DFT results

## CaPdMnGe2(1 0 0) surface (I-4m2), 4.1 Å slab
PBEsol results
remark: doubtful
spin polarization near the Fermi level: 4.38 %

## Rb2VBr5 (I4mm), -2.4% strain along the [001] axis, no transverse cell relaxation
r2SCAN results
spin polarization near the Fermi level: 100 %
highest spin moment of any atom: 1.967 Bohr magnetons
E_strain: 1.183 meV per atom
longitudinal stress in uniaxial tension (+) or compression (−): -0.400 GPa

## Sc3CoPt2 (P4/mmm), under biaxial strain of -1.5% in the (001) plane
LDA results
remark: doubtful
spin polarization near the Fermi level: -0.12 %
highest spin moment of any atom: 0.179 Bohr magnetons

## NiPd5 (P-62m)
r2SCAN results
spin polarization near the Fermi level: -67.78 %

## Ti4WCo5 (P4/mmm)
AM05 results
remark: doubtful
spin polarization near the Fermi level: 2.90 %

## Heusler ZrCo2Al(1 1 0) surface, 6.4 Å slab
HSE06 results
spin polarization near the Fermi level: -15.49 %
highest spin moment of any atom: 1.547 Bohr magnetons

## Pt6AuMn (Fm-3m)
r2SCAN results
remark: not the ground state
spin polarization near the Fermi level: -8.22 %
highest spin moment of any atom: 4.322 Bohr magnetons